| crystal | symmetry | theory | result |
|---|---|---|---|
| Sr$_2$BiSnO$_6$ | P2$_1$/c | r2SCAN meta-GGA | ⟨V$_{Bader}$⟩(Sr) 16.6 Å³; ⟨V$_{Bader}$⟩(Bi) 14.6 Å³; ⟨V$_{Bader}$⟩(Sn) 10.0 Å³; ⟨V$_{Bader}$⟩(O) 14.4 Å³ |
| ZrCuZn | P-62m | r2SCAN meta-GGA | ⟨V$_{Bader}$⟩(Zr) 14.8 Å³; ⟨V$_{Bader}$⟩(Cu) 17.2 Å³; ⟨V$_{Bader}$⟩(Zn) 16.2 Å³ |